Calculated properties

## KNaLi₄Ag₂I₈ [Cm]
DFT-PBEsol results
unit cell volume: 1156 Å³
number of formula units Z: 2
volume per atom: 36.12 Å³

## NbGaSi [Fdd2]
DFT-r2SCAN results
unit cell volume: 372.7 Å³
number of formula units Z: 8

## BaZnGaF₇ [P2₁/c]
r2SCAN0 results
unit cell volume: 516.8 Å³
number of atoms in the cell: 40
volume per atom: 12.92 Å³

## LiSnSb₂ [R3̄m]
DFT-r2SCAN results
unit cell volume (hexagonal axes): 302.9 Å³
number of formula units Z: 3

## Al₂SiSe [I4̄2d]
DFT-HSE06 results
unit cell volume: 374.9 Å³
number of atoms in the cell: 16
volume per atom: 23.43 Å³

## Nb₃Ta [Fm3̄m]
DFT-PBEsol results
unit cell volume: 281.0 Å³
number of atoms in the cell: 16

## merwinite (Ca₃MgSi₂O₈)
DFT-HSE06 results
unit cell volume: 659.1 Å³
number of formula units Z: 4

## BaHg₂Bi [Fm3̄m]
r2SCAN+rVV10 results
unit cell volume (Z = 4): 486.1 Å³